Simulation summary

* NaTlPtO4 in Imma: r2SCAN meta-GGA electrons per atom (filled shells, Tl 6s) 0.9, band centre from the valence band top (filled shells, Tl 6s) -5.40 eV, electrons per atom (filled shells, Tl 6p) 0.7, band centre from the valence band top (filled shells, Tl 6p) -3.83 eV, electrons per atom (filled shells, Pt 5d) 7.6, band centre from the valence band top (filled shells, Pt 5d) -3.73 eV
* SiO2 in I-42d: r2SCAN meta-GGA density 2.24 g/cm³, energy above competing phases 6 meV/atom, cohesive energy 6.44 eV/atom [observed: SiO2 (phase not stated): density 2.65 g/cm³ (crystalline), cohesive energy 433 kcal/mol]
* Mg3Hf2ZrN6 in C2/m, No. 12: r2SCAN meta-GGA highest phonon frequency 680 cm-1, highest longitudinal phonon frequency at gamma 676 cm-1, mean phonon frequency 365 cm-1, Debye temperature of the mean phonon frequency 701 K, widest phonon gap 0 cm-1, zero point energy 68.0 meV/atom
* Li2Sr2PuN4 in C2/m, No. 12: r2SCAN meta-GGA magnetic moment 0.00 μB/atom
* Sr2Au2Pb in Cmmm, No. 65: r2SCAN meta-GGA absorption of a small sphere in water (400 to 700 nm) 24 μm²/μm³, absorption of a small sphere in water (700 to 1350 nm) 9.0 μm²/μm³
* amorphous In47Hf27Sn19W7 oxide: r2SCAN+rVV10 (remark: a learned potential made the glass; this method failed its lab check; its conductivities tend to be low) Allen-Feldman thermal conductivity at 300 K 0.761 W/(m K), thermal diffusivity at 300 K 0.312 mm²/s
* amorphous zirconium tantalum silicon oxide (Zr0.85Ta0.09Si0.06O2.045): r2SCAN+rVV10 (remark: a learned potential made the glass) harmonic heat capacity (100 K) 0.167 J/(g K), harmonic heat capacity (150 K) 0.266 J/(g K), harmonic heat capacity (200 K) 0.342 J/(g K), harmonic heat capacity (250 K) 0.399 J/(g K), harmonic heat capacity (300 K) 0.441 J/(g K), harmonic heat capacity (400 K) 0.494 J/(g K)
* RhAgIn2 in P4/mmm: r2SCAN meta-GGA interband ε2 (3 eV) 10, interband ε2 (5 eV) 8.2
* Mg5Se4S in Immm: r2SCAN meta-GGA shear modulus 48.3 GPa, Young's modulus 117 GPa, Poisson ratio 0.21, density 3.92 g/cm³, hydrostatic bulk modulus 68.6 GPa, universal anisotropy index 0.01
* CrMn2Co(110) slab in P4/mmm, No. 123, 8.1 Å thick film: optPBE-vdW (remark: doubtful) magnetic moment 1.18 μB/atom
* Y2Rh6BC in Fm-3m, No. 225: r2SCAN meta-GGA plasma frequency 2.92 eV, rms Fermi velocity 2.64 ×10⁵ m/s, resistivity times mean free path 17.1 ×10⁻¹⁶ Ω m²
* Pr2BiN in P4/nmm, No. 129, holes: r2SCAN+SOC (remark: The undoped crystal's own electrons and holes change the coefficient by 10 μV/K or more up to 10²⁰ per cm³ at 300 K, up to 10²¹ at 600 K and up to 10²¹ at 900 K, and the second set's often at heavier doping and lower temperature too. Those values, of which some even have their sign reversed, hang on the overlap, and on giving electrons and holes the same relaxation time. r2SCAN can close a real gap. In the DFT code and without spin-orbit coupling, HSE06 gives these bands no gap) Seebeck coefficient at 300 K (doping 1e+18 per cm³) 7 μV/K, Seebeck coefficient at 300 K (doping 1e+19 per cm³) 7 μV/K, Seebeck coefficient at 300 K (doping 1e+20 per cm³) 9 μV/K, Seebeck coefficient at 300 K (doping 1e+21 per cm³) 26 μV/K
* Pd2ZrSn in Fm-3m, No. 225: r2SCAN0 formation energy -0.93 eV/atom
* amorphous W-Si alloy (39 at.% Si, balance W): r2SCAN meta-GGA (remark: a learned potential made the glass; this method failed its lab check) total thermal conductivity (600 K) 8.59 W/(m K)
* ordered Sr0.5Ca0.5O2 in C2, No. 5: r2SCAN meta-GGA highest phonon frequency 886 cm-1, highest longitudinal phonon frequency at gamma 886 cm-1, mean phonon frequency 310 cm-1, Debye temperature of the mean phonon frequency 595 K, widest phonon gap 399 cm-1, zero point energy 57.7 meV/atom
* HfCr3C2N2 in C2/m, No. 12: rMS-RPBEl density of states within about 0.2 eV of the Fermi level 0.383 states/eV per atom